Calculated properties

Task: estimate the DFT (r2SCAN) result for HfZr6In5 (space group P2/m).
Answer: ΔEf -0.35 eV atom⁻¹

Task: estimate the DFT (r2SCAN) result for Sr2Mg (space group I4/mmm).
Answer: reflectance trough wavelength 420 nm and reflectivity at the dip wavelength 40 %

Q: What does DFT (r2SCAN) give for the 237Np Mössbauer spectrum of RbNaNpCl5 (space group C2/c)?
A: The Np Mössbauer shift δ (w.r.t. NpAl2) is 30 mm/s.

Task: estimate the DFT (r2SCAN) result for Cs8Pt(100) (space group I4/m).
Answer: E_vac − EF 2.05 eV

Task: estimate the r2SCAN+rVV10 result for Ba3Zn2As2P2 (space group C2/m).
Answer: DOS(EF) 0.095 per eV per atom

Task: estimate the DFT (PBEsol) result for Cr3Mg4Al4 (space group Cm).
Answer: ΔEf 0.22 eV atom⁻¹

Q: What does r2SCAN+rVV10 give for Fd-3m Ge(100) on P4/nmm ThOSe(001)?
A: The W_sep is 0.913 J/m^2, the minimum distance across the interface d_min is 3.10 angstrom and the interfacial dipole is -0.440 eV.

Q: What does DFT (PBEsol) give for Mg2Ti2Ir2InAl (space group P-4m2) (-0.5% biaxial strain in the (001) plane)?
A: The photon energy at which the absorption coefficient reaches 10 μm⁻¹ is 1.356 eV, the spectral reflectance at 589 nm is 61.59 %, the real refractive index (589 nm) is 4.782, the optical constant k at λ = 589 nm is 4.046, the real refractive index (193 nm) is 1.803 and the optical constant k at λ = 193 nm is 2.378.

Q: What does PET-OMat-S (machine-learned potential) give for Nb6Cu3Ag (space group Amm2) (-2.25% biaxial strain in the (010) plane)?
A: The lowest zone-center optical phonon frequency (negative if imaginary) is 32.14 cm⁻¹.

Q: What does r2SCAN+U give for Sr2CoPdO6 (space group P-1)?
A: The largest spin magnetic moment in an atom-centered sphere is 2.79 Bohr magnetons.

Task: estimate the DFT (r2SCAN) result for Rh4Ge3Sb (space group Pm).
Answer: magnetic moment 0.00 Bohr magnetons per atom

Task: estimate the r2SCAN with spin–orbit coupling result for 3R-zirconium dichloride (remark: The undoped crystal's own electrons and holes change the coefficient by 10 μV/K or more up to 10¹⁸ per cm³ at 900 K, and the second set's often at heavier doping and lower temperature too. Those values hang on the gap, and on giving electrons and holes the same relaxation time. r2SCAN usually makes a gap too narrow. HSE06 gives these bands a gap of 1.36 eV).
Answer: undoped Seebeck coefficient at 600 K 141 μV K⁻¹ and undoped Seebeck coefficient at 900 K 111 μV K⁻¹